Computed values

Pd-Cu compound Pd7Cu (#225), Fe-for-Cu substitution, substitution level 1/4 by PBEsol => lattice parameter along the a axis 7.695 Å, mean dopant-site bond length (CN = 12) 2.712 Å, per-atom volume change ΔV/V0 0.182 %